Calculated properties

r2SCAN+rVV10 with HSE06 band edges run on Ta(110)/MgO(110) finished: electron barrier = 2.39 eV
r2SCAN meta-GGA run on TaNiPd2 in Pmmn finished: mean Bader charge (Ta) = 1.54 e, mean Bader charge (Ni) = -0.27 e, mean Bader charge (Pd) = -0.63 e
HSE06 hybrid DFT run on ZrSiO4 in I41/amd finished: calculated least direct gap = 6.73 eV
DFT (PBEsol) run on monoclinic ordered Mg0.6Zn0.3Hg0.1S0.2Te0.8 in Cm, -1% biaxial strain in the (100) plane finished: volume = 29.3 Å³/atom